Task: estimate the r2SCAN+U result for CaFe3O5 (space group Cmcm).
Answer: root-mean-square displacement of calcium atoms along a at 298 K 0.063 angstrom, u_rms(Ca) along b at 298 K 0.079 angstrom, root-mean-square displacement of calcium along the c axis at 298 K 0.091 angstrom, root-mean-square displacement of iron atoms along a at 298 K 0.070 angstrom, u_rms(Fe) along b at 298 K 0.071 angstrom and root-mean-square displacement of iron along the c axis at 298 K 0.068 angstrom

Task: estimate the r2SCAN+U result for BaNi2(AsO4)2 (space group R-3).
Answer: root-mean-square displacement of oxygen along the c axis at 298 K 0.099 angstrom and √⟨u_⊥c²⟩ of O at 298 K 0.085 angstrom